DFT results

We ran r2SCAN on barium rhodium oxide (Ba5Rh2O9) in P321 and found that its computed whole band gap of the insulating spin is 2.48 eV.
When 3C-Ag(111) grown on hexagonal NbB2(10-11) is calculated with r2SCAN+rVV10, the work of separation is 2.04 J/m², the shortest distance across is 2.29 Å and the contact potential is 0.0502 eV.